[r2SCAN+rVV10 with HSE06 band edges] hexagonal aluminum nitride (10-10)/6H silicon carbide (10-10): valence band discontinuity ΔE_v (positive if higher in AlN) = -1.87 eV, conduction band discontinuity ΔE_c (positive if higher in AlN) = 0.864 eV
[r2SCAN] tetragonal VW₂Cr₃ (space group P4/mmm): magnitude of the V spin magnetic moment with spin-orbit coupling = 0.99 μ_B, magnitude of the W spin magnetic moment with spin-orbit coupling = 0.30 μ_B, total spin magnetization with SOC = 0.90 μB per formula unit
[HSE06] monoclinic GaAlO₃, Oᵢ: (+/0) level relative to the valence band maximum = 1.20 eV, (+/0) level's depth below the conduction band minimum = 3.99 eV, (0/2-) level relative to the valence band maximum = 3.37 eV, (0/2-) level's depth below the conduction band minimum = 1.81 eV
[r2SCAN] tetragonal MoZnSn₄ (space group I4/mcm): average Bader charge of Mo = 0.04 e, average Bader charge of Zn = 0.08 e, average Bader charge of Sn = -0.03 e
[HSE06] monoclinic Cu₃Ni₄NbO₁₂ (space group Cm): theoretical E_g (one spin channel) = 2.52 eV
[r2SCAN+U] InGaUCl6 (space group P-31c): theoretical E_g (direct) = 1.34 eV, theoretical electronic band gap E_g with SOC included = 1.08 eV
[optB88-vdW] Ca3Ga2Ge4 (space group C2/m): DOS within ~0.4 eV of E_F = 0.217 states/eV per atom
[HSE06] rhombohedral Mg₃TeO₆ (space group R3), V_Mg, Wyckoff position 3a (0, 0, 0.49): (-/2-) level relative to the valence band maximum = 1.76 eV, (-/2-) level's depth below the conduction band minimum = 3.28 eV
[r2SCAN+rVV10] triclinic Mg₉Au₁₀Sc₉Si₈S₃₆ (space group P1), nonmagnetic calculation: mass density = 4.52 g cm⁻³, cohesive energy = 4.62 eV per atom, DOS at the Fermi level = 0.065 per eV per atom
[r2SCAN with spin–orbit coupling] hexagonal ordered Na₀.₅Li₀.₅O (space group P6₃/mmc): spin-orbit-induced spin splitting in the valence band = 0.00 meV, k-linear spin-splitting coefficient of the valence band = 0.00 eV Å, spin-splitting energy ΔE (CB) = 0.00 meV, spin-splitting coefficient α_CB = 0.00 eV Å
[HSE06] tetragonal CaRuGe (space group P4/nmm): theoretical band-gap energy = 0.00 eV
[PET-OMat-S (machine-learned potential)] Cu2ZnSnS2Se2 (space group P1): heat of formation = -0.43 eV per atom
[r2SCAN] rhombohedral TiVO₃ (space group R-3): G-modulus = 90 GPa, elastic modulus (E) = 236 GPa
[r2SCAN+rVV10 shifted to the HSE06 gap] tetragonal AgInBr₄ (space group P-42c): lowest photon energy with direct absorption coefficient α_dir ≥ 1 μm⁻¹ = 3.32 eV, theoretical excess of the optical onset over the energy gap = 0.02 eV, lowest photon energy with direct absorption coefficient α_dir ≥ 10 μm⁻¹ = 4.14 eV, absorption coefficient at 589 nm from direct transitions = 0.00 per μm, theoretical maximum power conversion efficiency of a 0.5 μm thick solar cell from direct absorption = 2.1 %
[rVV10] monoclinic C₁₂H₁₂O₄ (space group C2/m), at p = 4.5 GPa: softest optical mode frequency at q = 0 (negative if unstable) = 24.56 cm-1
[Boltzmann equation in r2SCAN] monoclinic Rb₃AlO₃ (space group C2/m): coherence fraction κ_C/(κ_P + κ_C) at room temperature from r2SCAN BTE calculations = 25.00 %, κ_ph anisotropy ratio (max/min, 300 K, r2SCAN-BTE) = 1.69, lattice thermal conductivity along the least conductive direction at room temperature (r2SCAN) = 0.80 W m-1 K-1, average relative linewidth ⟨Γ/ω⟩ at room temperature from the r2SCAN phonon Boltzmann equation = 6.00 %, r2SCAN BTE lattice thermal conductivity at room temperature, averaged over x, y and z = 1.04 W m-1 K-1